Calculated properties

LuScV2O8 in I-4m2 by hybrid DFT (HSE06) -> mass density 5.084 g/cc, nearest-neighbor distance averaged over all atoms 1.778 Å, cell parameter a 6.917 Å, cell parameter along the c axis 6.143 Å, avg. NN distance at the Sc site (8 neighbors) 2.266 Å